formula, space group, theory, result
ZrRhIrAl, F-43m, r2SCAN, N(EF) including spin-orbit coupling 0.66 per eV per atom; cohesive energy per atom with spin-orbit coupling (SOC) 6.20 eV per atom
ZrAu6Al, "C2/m, monoclinic", r2SCAN, N(EF) including spin-orbit coupling 0.24 per eV per atom